Calculated properties

formula	symmetry	theory	result
monoclinic BaZrPbO5	C2/c	MACE-MPA-0 (machine-learned potential)	volume of the conventional unit cell 556.2 Å³; number of formula units Z 4
rhombohedral Ba2SrRuSe6	R-3	MACE-MPA-0 (machine-learned potential)	volume of the conventional unit cell (hexagonal axes, 30 atoms) 896.6 Å³; volume per atom 29.89 Å³